## SrCaPdSi3 [Fmmm]
r2SCAN meta-GGA results
interband contribution to ε_2 at 3 eV: 10
interband contribution to ε_2 at 5 eV: 6.1

## palladium zirconium silicide Pd2ZrSi [No. 63]
r2SCAN meta-GGA results
interband contribution to ε_2 at 3 eV: 13
interband contribution to ε_2 at 5 eV: 7.8

## ZrTiAsP [No. 187]
r2SCAN meta-GGA results
interband contribution to ε_2 at 0.5 eV: 50
interband contribution to ε_2 at 0.75 eV: 43
interband contribution to ε_2 at 1 eV: 36
interband contribution to ε_2 at 1.25 eV: 28
interband contribution to ε_2 at 1.5 eV: 21
interband contribution to ε_2 at 2 eV: 21

## tantalum nickel telluride Ta2NiTe5 [No. 63]
r2SCAN+rVV10 results
interband contribution to ε_2 at 0.5 eV: 11
interband contribution to ε_2 at 0.75 eV: 10
interband contribution to ε_2 at 1 eV: 15
interband contribution to ε_2 at 1.25 eV: 16
interband contribution to ε_2 at 1.5 eV: 14
interband contribution to ε_2 at 2 eV: 12

## Mg2VRh3 [P4/mmm]
r2SCAN meta-GGA results
interband contribution to ε_2 at 3 eV: 18
interband contribution to ε_2 at 5 eV: 7.3

## intermetallic Cu2Ag3Au8 [No. 10]
r2SCAN meta-GGA results
interband contribution to ε_2 at 3 eV: 6.8
interband contribution to ε_2 at 5 eV: 4.6

## intermetallic Sc3AgGa12 [No. 123]
r2SCAN meta-GGA results
interband contribution to ε_2 at 0.5 eV: 98
interband contribution to ε_2 at 0.75 eV: 73
interband contribution to ε_2 at 1 eV: 75
interband contribution to ε_2 at 1.25 eV: 64
interband contribution to ε_2 at 1.5 eV: 51
interband contribution to ε_2 at 2 eV: 35

## Rh5Cu2SiB2 [No. 127]
r2SCAN meta-GGA results
interband contribution to ε_2 at 0.5 eV: 87
interband contribution to ε_2 at 0.75 eV: 55
interband contribution to ε_2 at 1 eV: 29
interband contribution to ε_2 at 1.25 eV: 21
interband contribution to ε_2 at 1.5 eV: 18
interband contribution to ε_2 at 2 eV: 17